Crystal  Space group  Functional  Shortest distance between two atoms [Å]
ordered Bi2S2.5Se0.5  C2/m, No. 12  DFT (r2SCAN)  2.552